First-principles data

Hf5Ru4Zn (space group P4/mmm) / r²SCAN+SOC / density of states within about 0.2 eV of the Fermi level 0.175 states/eV per atom
Ta3Sn (space group Cmcm) / HSE / density of states within about 0.2 eV of the Fermi level 0.594 states/eV per atom